First-principles data

Crystal  Space group  System  Functional  Remark  Surface ionisation energy [eV]
GdBiO4  P2_1/c  (001) slab, top layer O, then GdO, from the bulk band edges  HSE  -  7.2
monoclinic fergusonite-type HoNbO4  -  (010) slab, top layer 2 O, then Ho, from the bulk band edges  r²SCAN  4f levels left out  7.8
Na2CoGeO4  Pc  (010) surface, ending in O over NaCo, O and O, from the bulk band edges  HSE  -  5.5
BaSrNb4O12  P4/mmm  (100) slab, top layer a half-occupied layer of O, then BaNb2O2, from the bulk band edges  HSE  -  7.4
CsP7  Pbcm  (010) slab, top layer P, then 2 P, from the bulk band edges  r²SCAN+rVV10  -  4.8
In5Cl3I2  C2/m  (010) surface, 4.8 Å film  HSE  -  5.6
K3As  P6_3/mmc  (10-10) slab, top layer a half-occupied layer of K, then K2As, from the bulk band edges  r²SCAN+rVV10  -  2.2
BaCaVO(PO4)2  P21/c  (10-2) surface, ending in Ba over O, from the bulk band edges  r²SCAN+U  -  4.5
In2AlBSb4  Cm  (010) slab, 10.7 Å slab  GGA-PBEsol  -  4.6
RbNbS3  Cmc2_1  (110) slab  r²SCAN  -  5.5
Sc3WO7  C222_1  (011) slab, top layer 0.5 O (out of 3 O), then 3 O and 2 O, from the bulk band edges  r²SCAN+U  -  5.6
RbAuS  Cmcm  (100) slab  r²SCAN+rVV10  -  4.4